Simulation summary

[GFN1-xTB (tight binding)] AlGa3N4 (space group I-42m): unit cell volume = 204.1 Å³, number of formula units Z = 2, volume per atom = 12.76 Å³
[PBEsol] FeGaO3 (space group R32) (remark: not the ground state): cell volume (hexagonal axes, Z = 6) = 298.1 Å³
[optB86b-vdW] SnHgF7 (space group P1): unit cell volume = 136.5 Å³, number of atoms in the cell = 9
[HSE06] Ga3MgBa (space group I-4m2): cell volume V (10 atoms) = 239.0 Å³, volume per atom = 23.90 Å³
[rev-vdW-DF2] GeBi2S2Te2 (space group R3m): cell volume (hexagonal axes) = 578.2 Å³, number of formula units Z = 3, volume per atom = 27.53 Å³
[PBEsol] AlBa3O4F (space group I4/mcm): volume of the unit cell (36 atoms) = 593.6 Å³
[vdW-DF2] SrAg2GeSi (space group I4mm): cell volume (Z = 2) = 238.4 Å³, volume per atom = 23.84 Å³
[MS2] Cs3SO4H (space group P-43m): unit cell volume (9 atoms) = 214.8 Å³
[r²SCAN] In8Ca19N7 (space group Fm-3m): unit cell volume (136 atoms) = 3161 Å³, volume per atom = 23.24 Å³
[r²SCAN] Cd11Na (space group I4_1/amd): conventional cell volume (Z = 4) = 1107 Å³
[AM05] rock-salt YSe (space group Fm-3m): unit cell volume (Z = 4) = 184.5 Å³
[PET-OMat-S (machine-learned potential)] NaSmS2 (space group R-3m): cell volume V (hexagonal axes) = 288.9 Å³, number of atoms in the cell = 12
[r²SCAN] Ni8FeY3 (space group R-3m): cell volume V (hexagonal axes) = 517.3 Å³, number of formula units Z = 3
[SevenNet-0 (machine-learned potential)] KNaTa2O6 (space group P4/mmm): unit cell volume = 128.6 Å³, number of atoms in the cell = 10
[SOGGA] AgCuSi4P6 (space group Cm): unit cell volume = 436.8 Å³, number of atoms in the cell = 24, volume per atom = 18.20 Å³
[EAM (force field)] PtNiCo8Pd2Cu4 (space group I4/mmm) (remark: doubtful: it relaxed to a cell whose proportions differ from the given one's by over 8%): volume of the unit cell (Z = 2) = 381.4 Å³